First-principles data

Task: estimate the WC result for BiTiLaO6 (space group P312).
Answer: mean atomic volume 14.2 A^3/atom

Task: estimate the HSE result for Cs2HgTe (space group Fm-3m).
Answer: theoretical lowest direct bandgap 2.68 eV, theoretical band gap with SOC 2.21 eV and theoretical lowest direct bandgap including spin-orbit interaction 2.38 eV

Task: estimate the r²SCAN result for Mo2AsP (space group Imm2).
Answer: electric field gradient Vzz at As -3.17 ×10²¹ V/m², As-site field-gradient asymmetry parameter 0.39, magnitude of e²qQ/h at the As site 23.8 MHz, highest NQR transition frequency for As 12.2 MHz, electric field gradient Vzz at P 0.95 ×10²¹ V/m² and P-site field-gradient asymmetry parameter 0.69

Task: estimate the r²SCAN result for CuAgSb (space group F-43m).
Answer: wavenumber of the lowest-lying optical phonon at the Brillouin zone centre (negative if imaginary) 108.3 cm^-1

Task: estimate the r²SCAN result for Zn2Ni8As (space group Immm).
Answer: formation energy from the elements -0.07 eV per atom

Q: What does r2SCAN+rVV10 give for C15H19ClO3 (space group P-1)?
A: The mean atomic volume is 9.3 A^3/atom.

Task: estimate the HISS result for PtCo3Fe (space group P21/m) (ε_biax = -1.5% in the (001) plane) (remark: doubtful: the cells may be in different spin or electronic states, so their differences needn't come from the stated change).
Answer: near-Fermi-level density of states (DOS, window half-width ≈ 0.2 eV) 0.227 states/eV per atom, electron spin polarization in an energy window around EF -24.50 % and maximum spin magnetic moment on a single atom 3.387 μ_B

Task: estimate the PET-OMAD-S (machine-learned potential) result for Au2K (space group Imma).
Answer: wavenumber of the lowest-lying optical phonon at the Brillouin zone centre (negative if imaginary) 41.16 cm^-1

Task: estimate the r²SCAN result for a neutral O vacancy defect (Vac_O) in Mn5ON4 (space group Immm) (in the oxygen-rich limit).
Answer: defect formation enthalpy ΔHf 3.45 eV

Task: estimate the r²SCAN result for NdMgSi2 (space group I41/amd).
Answer: stiffness matrix element C11 143 GPa, stiffness matrix element C12 39.3 GPa, stiffness matrix element C13 39.4 GPa, stiffness matrix element C33 189 GPa, stiffness matrix element C44 54.1 GPa and stiffness matrix element C66 60.1 GPa

Q: What does r²SCAN give for the (101) surface of Cu2B2SeS3 (space group C2)?
A: The surface energy γ is 0.42 J/m2.

Task: estimate the r2SCAN+U result for NiMnCr2O6 (space group R3) (at 300 K).
Answer: upper cut-off frequency enclosing 50% of the integrated spectral thermal conductivity κ(ω) for 100 nm grains 134 cm^-1 and upper cut-off frequency enclosing 90% of the integrated spectral thermal conductivity κ(ω) for 100 nm grains 271 cm^-1

Q: What does r2SCAN+rVV10 give for Ge3TeSe2 (space group P3m1)?
A: The LTC in the direction of easiest heat flow at 300 K from the phonon Boltzmann equation at the r2SCAN level is 2.55 W/m-K.

Q: What does r2SCAN with HSE06 band edges give for substitutional N on the O site (N_O) in delafossite RhAgO2 (defect formation energy minimized over growth conditions) (remark: further charges may be stable)?
A: The formation energy (charge -1, Fermi level at VBM) is 3.53 eV.

Task: estimate the r2SCAN+U result for SrV2SbO8 (space group C2/m).
Answer: net magnetization 0.00 μ_B/atom

Task: estimate the r2SCAN+rVV10 shifted to the HSE06 gap result for Sr2CaBi2 (space group Ibam).
Answer: refractive index extrapolated to infinite wavelength 3.05, clamped-ion dielectric permittivity ε(∞) 9.27, index of refraction at 589 nm 3.82, birefringence in the long-wavelength limit 0.132, birefringence at 589 nm 0.827 and absorption threshold for vertical transitions at α = 1 μm⁻¹ 1.39 eV